Q: What does DFT (r2SCAN) give for Ag3PSe4 (Pmn2_1)?
A: The isochoric heat capacity (50 K) is 94.4 J/(mol K), the isochoric heat capacity (100 K) is 144.0 J/(mol K), the isochoric heat capacity (200 K) is 177.6 J/(mol K), the isochoric heat capacity (298 K) is 188.8 J/(mol K), the isochoric heat capacity (600 K) is 196.8 J/(mol K) and the isochoric heat capacity (1000 K) is 198.4 J/(mol K).

Q: What does PBEsol+DMFT give for RuNbO4 (P-42_1m)?
A: The electronic heat capacity coefficient γ is 12.756 mJ/(mol K²).

Q: What does DFT-PBEsol give for ordered Ga0.25In0.5Al0.25N (I-4)?
A: The lowest optical phonon at the zone centre (negative if imaginary) is 142.0 cm⁻¹, the mean linear thermal expansion coefficient at 300 K is 3.706 10⁻⁶/K, the mean Grüneisen parameter at 300 K is 0.782, the heat capacity at constant pressure at 300 K is 36.36 J/(mol K) and the entropy at 298.15 K is 35.68 J/(mol K).

Q: What does r2SCAN+rVV10, harmonic, at constant volume give for CO2 (P4_2/mnm) (remark: relaxed again to a volume 8% smaller than its try's)?
A: The harmonic heat capacity at 298 K by r2SCAN is 48.9 J/(mol K).

Q: What does PBEsol+DMFT give for a TaNb2VN4(11-20) slab (P3m1) (film thickness 4.3 Å)?
A: The electronic heat capacity coefficient γ is 12.272 mJ/(mol K²).

Task: estimate the PBEsol+DMFT result for a Zr2Ni4GaSb(10-10) slab (P-3m1) (film thickness 3.6 Å).
Answer: electronic heat capacity coefficient γ 20.384 mJ/(mol K²)

Task: estimate the DFT (r2SCAN) result for La3Ru2Pd2Ge4 (Immm).
Answer: energy above hull 0.0 meV/atom, cohesive energy 5.27 eV/atom, states at Fermi level 0.55 per eV per atom, unenhanced Sommerfeld coefficient 14.2 mJ/(mol K²) and density 8.05 g/cm³

Task: estimate the PBEsol+DMFT result for ordered Nb0.5Ta0.5WSi (Fmm2).
Answer: electronic heat capacity coefficient γ 5.886 mJ/(mol K²)

Task: estimate the DFT (r2SCAN) result for MnRh2Zn (Fm-3m).
Answer: energy above hull 0.0 meV/atom, cohesive energy 4.36 eV/atom, states at Fermi level 0.60 per eV per atom, unenhanced Sommerfeld coefficient 5.64 mJ/(mol K²) and density 10.01 g/cm³

Q: What does r2SCAN+rVV10 give for Ba3SrCa2Te6 (C2/m)?
A: The isochoric heat capacity (50 K) is 166 J/(mol K), the isochoric heat capacity (100 K) is 251 J/(mol K), the isochoric heat capacity (200 K) is 286 J/(mol K), the isochoric heat capacity (298 K) is 293 J/(mol K), the isochoric heat capacity (600 K) is 298 J/(mol K) and the isochoric heat capacity (1000 K) is 299 J/(mol K).

Task: estimate the DFT (r2SCAN) result for Mg2NiGe (P6_3/mmc).
Answer: energy above hull 96 meV/atom, cohesive energy 3.25 eV/atom, states at Fermi level 0.35 per eV per atom, unenhanced Sommerfeld coefficient 3.28 mJ/(mol K²) and density 4.60 g/cm³

Task: estimate the DFT (r2SCAN) result for Ca2NF (R-3m).
Answer: lowest optical phonon at the zone centre (negative if imaginary) 148.7 cm⁻¹, mean linear thermal expansion coefficient at 300 K 18.77 10⁻⁶/K, thermal expansion coefficient across the c axis at 300 K 15.83 10⁻⁶/K, thermal expansion coefficient along the c axis at 300 K 24.65 10⁻⁶/K, mean Grüneisen parameter at 300 K 1.777 and heat capacity at constant pressure at 300 K 88.88 J/(mol K)

Task: estimate the DFT (r2SCAN) result for Sc3As (I-4).
Answer: energy above hull 33 meV/atom, cohesive energy 4.54 eV/atom, states at Fermi level 0.81 per eV per atom, unenhanced Sommerfeld coefficient 7.68 mJ/(mol K²) and density 4.08 g/cm³

Q: What does PBEsol+DMFT give for Ta3FeNi (Cmme)?
A: The electronic heat capacity coefficient γ is 41.265 mJ/(mol K²).

Task: estimate the PBEsol+DMFT result for Pb2NiO3F (P4/nmm).
Answer: electronic heat capacity coefficient γ 12.677 mJ/(mol K²)

Task: estimate the r2SCAN+rVV10 result for BaY2Te4 (Cmcm).
Answer: isochoric heat capacity (50 K) 92.4 J/(mol K), isochoric heat capacity (100 K) 143.5 J/(mol K), isochoric heat capacity (200 K) 165.9 J/(mol K), isochoric heat capacity (298 K) 170.8 J/(mol K), isochoric heat capacity (600 K) 173.6 J/(mol K) and isochoric heat capacity (1000 K) 174.3 J/(mol K)